Calculated properties

Task: estimate the GGA-PBEsol result for Sc4Si3Ge (Cm).
Answer: unit cell volume 285.8 Å³, number of atoms in the cell 16 and volume per atom 17.86 Å³

Q: What does vdW-DF2 give for Cs2Cu2Cd2Se3S (Cm)?
A: The volume of the unit cell is 653.8 Å³, the number of atoms in the cell is 20 and the volume per atom is 32.69 Å³.

Q: What does PET-OMat-S (machine-learned potential) give for SrAlGe (P-6m2)?
A: The unit cell volume (Z = 1) is 77.29 Å³ and the volume per atom is 25.76 Å³.

Q: What does PET-OMAD-S (machine-learned potential) give for SiP (I4mm)?
A: The unit cell volume is 62.18 Å³ and the number of atoms in the cell is 4.

Q: What does r²SCAN+rVV10 give for PbScInCl6 (P312)?
A: The volume of the conventional unit cell is 275.0 Å³, the number of formula units Z is 1 and the volume per atom is 30.56 Å³.

Q: What does SOGGA give for LaIr2Ga2 (I4/mmm)?
A: The unit cell volume (Z = 2) is 181.5 Å³.

Task: estimate the r2SCAN meta-GGA result for Ta4AlSiC2 (P-6m2).
Answer: cell volume (8 atoms) 111.8 Å³

Task: estimate the r2SCAN meta-GGA result for Y2GaSnGe (Pmmn).
Answer: cell volume 232.4 Å³ and number of atoms in the cell 10

Q: What does GGA-PBEsol give for K4Ta3NbO12 (Im-3m)?
A: The unit cell volume is 507.5 Å³ and the number of formula units Z is 2.

Q: What does r2SCAN meta-GGA give for Zr2V3Ru (P6_3/mmc)?
A: The volume of the conventional unit cell is 197.6 Å³ and the number of formula units Z is 2.

Q: What does MACE-MPA-0 (machine-learned potential) give for NaCl-type tin(II) telluride?
A: The unit cell volume is 261.8 Å³ and the number of atoms in the cell is 8.

Q: What does LAK give for lithium nickelate (P4/mmm)?
A: The cell volume V is 31.75 Å³, the number of atoms in the cell is 4 and the volume per atom is 7.937 Å³.

Q: What does r2SCAN meta-GGA give for MgOF (C2/m)?
A: The volume of the unit cell (12 atoms) is 118.1 Å³.

Q: What does RPBE give for uranium tetraboride (P4/mbm)?
A: The unit cell volume is 199.4 Å³ and the number of atoms in the cell is 20.

Q: What does r2SCAN meta-GGA give for WSe4 (P4/mcc)?
A: The cell volume (Z = 2) is 227.0 Å³.

Q: What does GGA-PBEsol give for ZrIrAs (P4/nmm)?
A: The cell volume (6 atoms) is 118.3 Å³.

Task: estimate the r²SCAN+D4 result for As3PO2S4 (P2_1/m).
Answer: unit cell volume 457.8 Å³ and number of formula units Z 2

Q: What does r2SCAN meta-GGA give for Ba2PbSnO6 (Fm-3m)?
A: The volume of the conventional unit cell (Z = 4) is 596.8 Å³.

Q: What does r2SCAN meta-GGA give for CaCu2Ge2 (I4/mmm)?
A: The unit cell volume (Z = 2) is 172.3 Å³.

Q: What does r2SCAN meta-GGA give for Bi3AsO6 (P-1)?
A: The cell volume V (Z = 2) is 361.2 Å³.

Task: estimate the r²SCAN+rVV10 result for AgAsSe (Pnma).
Answer: conventional cell volume 301.1 Å³ and number of formula units Z 4

Q: What does MACE-MPA-0 (machine-learned potential) give for Cd2SrIrO6 (Fm-3m)?
A: The conventional cell volume is 621.6 Å³ and the number of atoms in the cell is 40.

Q: What does GGA-PBEsol give for Ag2SiS3 (P2_1/c)?
A: The cell volume V (24 atoms) is 492.7 Å³.

Q: What does r2SCAN meta-GGA give for Y2FeIr4P3 (P-4m2)?
A: The volume of the unit cell is 160.5 Å³ and the number of formula units Z is 1.

Q: What does r2SCAN meta-GGA give for Sc3Ti2Sn3 (P63/mcm)?
A: The unit cell volume (Z = 2) is 345.3 Å³.

Q: What does PBE+U give for GdCu3Ga7 (R-3c)?
A: The volume of the conventional unit cell (hexagonal axes, Z = 6) is 1112 Å³.

Q: What does DFT-LDA give for BaZrGe2 (Pmn2_1)?
A: The volume of the conventional unit cell is 183.1 Å³ and the number of atoms in the cell is 8.

Task: estimate the PET-OMAD-S (machine-learned potential) result for WO3 (Im-3).
Answer: unit cell volume (8 atoms) 110.2 Å³

Task: estimate the GGA-PBEsol result for La4Se3O (Pm-3m).
Answer: volume of the conventional unit cell (8 atoms) 201.1 Å³

Q: What does PET-OMat-S (machine-learned potential) give for Ba2Ca2LiZn (Amm2)?
A: The unit cell volume (12 atoms) is 491.1 Å³.

Q: What does r²SCAN+D4 give for CsMgAgTe2 (I-4m2)?
A: The unit cell volume (Z = 2) is 333.2 Å³ and the volume per atom is 33.32 Å³.

Task: estimate the r2SCAN meta-GGA result for LiNb3Ir3Ga3 (I-4m2).
Answer: unit-cell volume (Z = 2) 332.0 Å³